Formula & Space group & Theory & Remark & Result \\
\hline
SrYRu2Si2 & P4mm & GGA-PBEsol & without LO-TO splitting & top optical phonon 368 cm⁻¹ \\
ZrSc8N6 & R-3, #148 & HSE06 & - & calculated band gap 0.0 eV \\